First-principles data

* Cu4Sn7S16 (R3m, No. 160): r2SCAN shifted to the HSE06 gap theoretical energy difference ΔE (absorption onset minus band gap) 0.18 eV, direct absorption onset at α = 10 μm⁻¹ 0.99 eV, direct contribution to the absorption coefficient at 589 nm 11 per μm, ideal solar cell efficiency for a 0.5 μm thick absorber with direct absorption only 21.6 %
* CuFeSe2 (P-42m, No. 111): r2SCAN shifted to the HSE06 gap theoretical energy difference ΔE (absorption onset minus band gap) 0.34 eV, direct absorption onset at α = 10 μm⁻¹ 1.98 eV, direct contribution to the absorption coefficient at 589 nm 25 per μm, ideal solar cell efficiency for a 0.5 μm thick absorber with direct absorption only 21.7 %
* Cu2P8Se3Br2 (Pbcm): r2SCAN+rVV10 shifted to the HSE06 gap theoretical energy difference ΔE (absorption onset minus band gap) 0.28 eV, direct absorption onset at α = 10 μm⁻¹ 3.15 eV, direct contribution to the absorption coefficient at 589 nm 0.00 per μm, ideal solar cell efficiency for a 0.5 μm thick absorber with direct absorption only 12.3 %
* SiSe2 (Cmc2_1, No. 36): r2SCAN+rVV10 shifted to the HSE06 gap theoretical energy difference ΔE (absorption onset minus band gap) 0.72 eV, direct absorption onset at α = 10 μm⁻¹ 3.61 eV, direct contribution to the absorption coefficient at 589 nm 0.00 per μm, ideal solar cell efficiency for a 0.5 μm thick absorber with direct absorption only 7.6 %
* CaEr2S4 (Pnma, No. 62): r2SCAN shifted to the HSE06 gap (remark: 4f levels left out) theoretical energy difference ΔE (absorption onset minus band gap) 0.82 eV, direct absorption onset at α = 10 μm⁻¹ 3.92 eV, direct contribution to the absorption coefficient at 589 nm 0.00 per μm, ideal solar cell efficiency for a 0.5 μm thick absorber with direct absorption only 3.0 %
* Rb2Na2PuSe4 (C2/m, No. 12): r2SCAN+rVV10 shifted to the HSE06 gap theoretical energy difference ΔE (absorption onset minus band gap) 0.01 eV, direct absorption onset at α = 10 μm⁻¹ 1.74 eV, direct contribution to the absorption coefficient at 589 nm 14 per μm, ideal solar cell efficiency for a 0.5 μm thick absorber with direct absorption only 32.2 %
* BaSrTaN3 (C2/c, No. 15): r2SCAN shifted to the HSE06 gap theoretical energy difference ΔE (absorption onset minus band gap) 0.58 eV, direct absorption onset at α = 10 μm⁻¹ 3.05 eV, direct contribution to the absorption coefficient at 589 nm 0.00 per μm, ideal solar cell efficiency for a 0.5 μm thick absorber with direct absorption only 5.1 %
* KRuV2O8 (C2/m): r2SCAN shifted to the HSE06 gap theoretical energy difference ΔE (absorption onset minus band gap) 0.08 eV, direct absorption onset at α = 10 μm⁻¹ 2.78 eV, direct contribution to the absorption coefficient at 589 nm 0.00 per μm, ideal solar cell efficiency for a 0.5 μm thick absorber with direct absorption only 16.6 %
* CrNbMoO6 (C2/c, No. 15): r2SCAN+U shifted to the HSE06 gap theoretical energy difference ΔE (absorption onset minus band gap) 0.34 eV, direct absorption onset at α = 10 μm⁻¹ 2.89 eV, direct contribution to the absorption coefficient at 589 nm 6.3 per μm, ideal solar cell efficiency for a 0.5 μm thick absorber with direct absorption only 23.4 %
* CsCo2PdBr8 (R-3, No. 148): r2SCAN+U+rVV10 shifted to the HSE06 gap theoretical energy difference ΔE (absorption onset minus band gap) 0.17 eV, direct absorption onset at α = 10 μm⁻¹ 1.79 eV, direct contribution to the absorption coefficient at 589 nm 16 per μm, ideal solar cell efficiency for a 0.5 μm thick absorber with direct absorption only 25.6 %
* TeBr2 (P1, No. 1): r2SCAN+rVV10 shifted to the HSE06 gap theoretical energy difference ΔE (absorption onset minus band gap) 0.00 eV, direct absorption onset at α = 10 μm⁻¹ 2.07 eV, ideal solar cell efficiency for a 0.5 μm thick absorber with direct absorption only 24.4 %
* K2TlMnCl8 (P-1, No. 2): r2SCAN+U+rVV10 shifted to the HSE06 gap theoretical energy difference ΔE (absorption onset minus band gap) 0.19 eV, direct absorption onset at α = 10 μm⁻¹ 4.19 eV, direct contribution to the absorption coefficient at 589 nm 0.17 per μm, ideal solar cell efficiency for a 0.5 μm thick absorber with direct absorption only 13.9 %